Within r2SCAN+rVV10, ZrGeSb [P4/nmm] is found to have a unit cell volume of 125.8 Å³ and a number of atoms in the cell of 6. WTi2O7 [P2_1] was studied in r2SCAN+rVV10, where its conventional cell volume equals 247.4 Å³ and its number of formula units Z equals 2. PbZrBa2O6 [P4/mmm] was studied in DFT-PBEsol, where its volume of the unit cell (10 atoms) equals 151.9 Å³. Within HSE12, NbTe [P-6m2] is found to have a unit-cell volume (Z = 1) of 41.87 Å³ and a volume per atom of 20.94 Å³. Within PET-MAD-S 1.6 (machine-learned potential), CuRhZnSi [F-43m] is found to have a cell volume (Z = 4) of 202.5 Å³. Within PET-OMat-S (machine-learned potential), BiF3 [P63/mmc] is found to have a unit cell volume of 106.1 Å³ and a number of atoms in the cell of 8. AgSe [F-43m] was studied in MACE-MPA-0 (machine-learned potential), where its unit cell volume equals 221.8 Å³ and its number of atoms in the cell equals 8. Within DFT-PBEsol, GdScO3 [P3m1] is found to have a conventional cell volume of 62.21 Å³, a number of atoms in the cell of 5 and a volume per atom of 12.44 Å³. Cr2Mn4Ga3C3 [C2/c] was studied in DFT-r2SCAN, where its conventional cell volume (Z = 4) equals 563.0 Å³. Ge6SiC [P3m1] was studied in DFT-r2SCAN, where its unit cell volume equals 158.0 Å³ and its number of atoms in the cell equals 8. Within TM, InBa3O [Pm-3m] is found to have a unit cell volume (5 atoms) of 162.7 Å³. Ir6RuZr [P4/mmm] was studied in DFT-PBEsol, where its volume of the conventional unit cell (8 atoms) equals 116.8 Å³. ordered In0.25Sc0.5Al0.25N [P-4m2] was studied in DFT-r2SCAN, where its cell volume (8 atoms) equals 109.5 Å³. Pb4SSe2Te [Pmm2] was studied in GFN1-xTB (tight binding), where its unit-cell volume (8 atoms) equals 218.3 Å³. Mo2Ge [P4/nmm] was studied in PET-MAD-S 1.6 (machine-learned potential), where its cell volume V (Z = 2) equals 92.75 Å³. Ti2N2Se [P63/mmc] was studied in DFT-PBEsol, where its volume of the unit cell equals 125.1 Å³ and its number of formula units Z equals 2.